First-principles data

PbSO4 [P-3m1] by PBE -> calculated direct band gap 3.89 eV
AlLuO3 [No. 156] by PBE+D3(BJ) -> hole eff. mass (directional harmonic avg.) 1.276 mₑ